Calculated properties

Q: What does DFT-r2SCAN give for Pd<sub>2</sub>Ca<sub>2</sub>P [C2/c, no. 15]?
A: The nearest-neighbour Pd–P distance is 2.48 Å and the nearest-neighbour Ca–Pd distance is 2.95 Å.

Task: estimate the r2SCAN+U result for NiGeIrO<sub>6</sub> [P-31c, no. 163].
Answer: nearest-neighbour Ge–O distance 1.89 Å, nearest-neighbour Ir–O distance 1.93 Å and nearest-neighbour Ni–O distance 2.09 Å